Calculated properties

DFT (r2SCAN) run on monoclinic BaNa2O6Si2 [#4] (remark: signs depend on the cell's orientation) finished: piezoelectric strain coefficient d14 = 1.1 pC/N, piezoelectric strain coefficient d16 = 6.0 pC/N, piezoelectric strain coefficient d21 = 3.1 pC/N, piezoelectric strain coefficient d22 = -0.6 pC/N, piezoelectric strain coefficient d23 = -1.2 pC/N, piezoelectric strain coefficient d25 = 1.7 pC/N